DFT results

Experimentally, MnHg (Pm-3m) has an ordered moment of 3.9 μB (for Mn, neutron diffraction). We ran r2SCAN meta-GGA on CsCl-type MnHg in Pm-3m, No. 221 and found that its maximum local magnetic moment is 4.25 Bohr magnetons, its volume magnetization μ0M is 0.00 T, its unsigned degree of spin polarisation at EF is 0.00 % and its energy gain of the FM state over the most stable alternative spin configuration is -55 meV per magnetic atom. We ran AM05 on MnGeAs2 in I-42d, No. 122 and found that its μ_spin(Mn) is 3.60 Bohr magnetons. We ran r2SCAN+rVV10 on La2Se2S in Cmc21 and found that its mean energy of the filled sulfur 3p states measured from the valence band edge is -2.07 eV. We ran r2SCAN meta-GGA on Sr3Ag4Zn4 in Immm, No. 71 and found that its lightness (L*) is 89, its a* value is 0.00, its b* value is 2 and its C*ab is 2.